DFT results

zircon lutetium vanadate, point defect Hᵢ, growth conditions giving the lowest defect formation energy
functional: r²SCAN with HSE06 band edges
formation energy in the +1 charge state with the Fermi level at the valence band maximum: -2.04 eV
formation energy in the 0 charge state with the Fermi level at the valence band maximum: 1.49 eV
formation energy in the -1 charge state with the Fermi level at the valence band maximum: 6.48 eV

ilmenite-type CuVO₃ in R-3, no. 148, point defect Oᵢ, growth conditions giving the lowest defect formation energy
functional: r²SCAN with HSE06 band edges
formation energy in the 0 charge state with the Fermi level at the valence band maximum: 3.64 eV
formation energy in the -2 charge state with the Fermi level at the valence band maximum: 4.87 eV

hexagonal zinc metatitanate, point defect Tiᵢ, growth conditions giving the lowest defect formation energy
functional: r²SCAN with HSE06 band edges
remark: further charges may be stable
formation energy in the +3 charge state with the Fermi level at the valence band maximum: -7.32 eV
formation energy in the +2 charge state with the Fermi level at the valence band maximum: -4.26 eV

Ag3Cu3P2S8 in P1, Mn on Cu's site, site 1a at 0.49 0.86 0.75, in the growth that favours it most
functional: r²SCAN with HSE06 band edges
formation energy in the -1 charge state with the Fermi level at the valence band maximum: 3.59 eV
formation energy in the -2 charge state with the Fermi level at the valence band maximum: 5.65 eV
formation energy in the -3 charge state with the Fermi level at the valence band maximum: 8.80 eV